DFT results

## SiO2 (I-42d)
r²SCAN results
electron Frohlich coupling: 1.75
electron polaron binding: 186 meV
electron polaron mass: 0.77 m_e
hole Frohlich coupling: 4.78
mean longitudinal polar phonon: 104 meV

## K2Be2Si6O15 (Cmc21)
r²SCAN results
electron Frohlich coupling: 2.78
electron polaron binding: 190 meV
electron polaron mass: 0.96 m_e
hole Frohlich coupling: 7.40
mean longitudinal polar phonon: 66 meV

## orthorhombic O₁₃P₄Y₂ (C222₁, #20)
r²SCAN results
electron Frohlich coupling: 2.59
electron polaron binding: 181 meV
electron polaron mass: 0.95 m_e
hole Frohlich coupling: 8.04
mean longitudinal polar phonon: 68 meV

## tetragonal CsKLi₁₂Na₂O₁₆Si₄ (I4/m, #87)
r²SCAN results
electron Frohlich coupling: 3.38
electron polaron binding: 198 meV
electron polaron mass: 1.1 m_e
hole Frohlich coupling: 9.10
mean longitudinal polar phonon: 56 meV

## monoclinic B₂F₈Zn (C2/c, #15)
r2SCAN+rVV10 and r2SCAN results
electron Frohlich coupling: 4.55
electron polaron binding: 236 meV
electron polaron mass: 2.6 m_e
mean longitudinal polar phonon: 49 meV

## triclinic F₄SnZn (P1̄, #2)
r²SCAN results
electron Frohlich coupling: 4.47
electron polaron binding: 185 meV
electron polaron mass: 2.3 m_e
hole Frohlich coupling: 7.45
mean longitudinal polar phonon: 39 meV

## BiN2F5 (Immm)
r2SCAN+rVV10 and r2SCAN results
electron Frohlich coupling: 5.86
mean longitudinal polar phonon: 32 meV

## rhombohedral BaCN₂ (R3̄m, #166)
r²SCAN results
electron Frohlich coupling: 3.11
electron polaron binding: 132 meV
electron polaron mass: 1.1 m_e
mean longitudinal polar phonon: 40 meV

## TiSi2O6 (C2/c)
r²SCAN results
electron Frohlich coupling: 7.66
mean longitudinal polar phonon: 96 meV